First-principles data

a (0001)-oriented Ba2PtCu surface (P63/mmc, #194) was studied in r²SCAN, where its adsorption energy of whole N2 in r2SCAN equals -0.30 eV.